Calculated properties

With r²SCAN+rVV10, we obtain for Fe1 Ge1 S2 [Pnma, No. 62] a unit-cell volume of 672.6 Å³ and a number of atoms in the cell of 32.

With PET-OMat-S (machine-learned potential), we obtain for TiNb [Pmm2] a unit cell volume of 141.5 Å³ and a number of formula units Z of 4.

Calculations on SnF4 (stannic fluoride) [R3m, No. 160] with r2SCAN yield a unit cell volume (hexagonal axes) of 180.6 Å³ and a number of atoms in the cell of 15.

With AM05, we obtain for β-mercury(II) sulfide [F-43m, No. 216] a conventional cell volume (8 atoms) of 210.0 Å³.

With PBEsol, we obtain for Co1 Lu4 O12 Sc2 [P1, No. 1] a unit cell volume (Z = 1) of 220.7 Å³ and a volume per atom of 11.62 Å³.

With HSE06, we obtain for Al1 Cd1 Ge1 In1 P4 [Pc, No. 7] a volume of the conventional unit cell (Z = 2) of 363.2 Å³.

Calculations on CdGa2I8 [P-3] with rev-vdW-DF2 yield a unit cell volume (11 atoms) of 471.4 Å³.

With r2SCAN, we obtain for Ca1 Ga2 Zn1 [Cmcm, No. 63] a cell volume (16 atoms) of 307.8 Å³.

Calculations on K2 Na1 P1 [P63/mmc, No. 194] with BLYP+D3(BJ) yield a cell volume V (Z = 2) of 223.4 Å³ and a volume per atom of 27.93 Å³.

Calculations on Cs4Cd2PbGe [Amm2] with r2SCAN yield a unit cell volume (16 atoms) of 718.1 Å³ and a volume per atom of 44.88 Å³.

Calculations on hexagonal tungsten monocarbide with PBE yield a volume of the conventional unit cell (Z = 1) of 21.02 Å³.

With PBEsol, we obtain for Cd1 Hg2 Se6 Zn3 [P1, No. 1] a unit cell volume (12 atoms) of 303.1 Å³ and a volume per atom of 25.26 Å³.

Calculations on TaRhAl [Imma] with PBEsol yield a cell volume (Z = 4) of 179.3 Å³.

With LDA, we obtain for β-oxygen a unit cell volume (hexagonal axes) of 86.08 Å³ and a number of atoms in the cell of 6.

Calculations on CuAu-ordered AlGaAs2 [P-4m2] with PET-OMAD-S (machine-learned potential) yield a unit cell volume of 91.35 Å³ and a number of formula units Z of 1.

With MS1, we obtain for Al2 Co1 Ru1 [Fm-3m, No. 225] a unit cell volume (Z = 4) of 197.7 Å³.

With r2SCAN, we obtain for Cu2 Sc8 Zn1 [C2/m, No. 12] a unit cell volume of 460.9 Å³ and a number of formula units Z of 2.

With rigid-ion Morse (force field), we obtain for SrMgO2 [R-3m] a volume of the conventional unit cell (hexagonal axes, Z = 3) of 155.4 Å³.

With r²SCAN+SOC, we obtain for LaAg2Sn2 [I4/mmm] a cell volume V of 246.6 Å³ and a number of formula units Z of 2.

With r²SCAN+D3(BJ), we obtain for C8H4Cl2N2 [C2/c, No. 15] a cell volume (64 atoms) of 765.2 Å³ and a volume per atom of 11.96 Å³.

With HSE06, we obtain for Cd1 In3 Mg2 Sc6 [C2/m, No. 12] a cell volume (Z = 2) of 538.0 Å³.

Calculations on Sc2Zr3Zn2 [R3m] with r2SCAN yield a conventional cell volume (hexagonal axes) of 434.8 Å³ and a number of atoms in the cell of 21.

With PBEsol, we obtain for As1 Bi1 Ga2 Sn4 [C2, No. 5] a unit cell volume (Z = 2) of 498.2 Å³.

Calculations on Ac1 O4 Ta1 [P21/c, No. 14] with HSE06 yield a volume of the conventional unit cell (Z = 4) of 343.7 Å³.